Simulation summary

According to r²SCAN+rVV10, the HfSSe/PdSe2 vdW heterojunction has a binding energy of 14.2 meV/Å², a spacing of 3.30 Å and an interface dipole of 0.0473 eV.
According to r²SCAN+rVV10, P63/mmc K3As(0001) on I-42d CuInS2(103) has a work of separation of 1.07 J/m², a shortest distance across of 2.51 Å and an interface dipole of -3.48 eV.
According to r²SCAN, CaAs2O6 [P63/mcm] (at 300 K) has a lattice thermal conductivity of 19 W/(m K), an isotopically pure lattice thermal conductivity of 19 W/(m K), a lattice thermal conductivity in 100 nm grains of 11 W/(m K), a lattice thermal diffusivity of 7.6 mm²/s, an isochoric heat capacity of 2.47 MJ/(m³ K) and a heat capacity weighted anharmonic linewidth percent of frequency of 0.83.
According to r²SCAN, Cs2KZrOH5 [I4mm] (+0.5% uniaxial strain along [100]) has a lowest optical phonon at the zone centre (negative if imaginary) of 56.05 cm⁻¹, a mean electronic relative permittivity of 2.991 and a long-wavelength refractive index (mean over directions) of 1.730.